Formula & Symmetry & Method & Result \\
\hline
PdNb$_2$O$_6$ & C2/m & PBEsol & cell volume 222.6 Å³; number of atoms in the cell 18; volume per atom 12.37 Å³ \\
Fe$_3$CoAl$_6$ & P4/mmm & r2SCAN & cell volume (20 atoms) 248.4 Å³ \\
GaAl$_3$O$_6$ & R-3 & PET-OMAD-S (machine-learned potential) & cell volume (hexagonal axes) 531.3 Å³; number of formula units Z 6 \\
NbVO$_5$ & Pnma & r2SCAN & cell volume 461.7 Å³; number of atoms in the cell 28; volume per atom 16.49 Å³ \\
BaNbP$_2$O$_8$ & C2/m & PBEsol & cell volume (24 atoms) 346.6 Å³ \\
Bi2InS4Cl & C2/m & WC & cell volume 368.8 Å³; number of atoms in the cell 16 \\
gillespite (BaFeSi$_4$O$_{10}$) & - & rev-vdW-DF2 & cell volume (Z = 4) 926.7 Å³ \\
GeK2S4Zn & I-4 & r2SCAN & cell volume 402.2 Å³; number of formula units Z 2; volume per atom 25.14 Å³ \\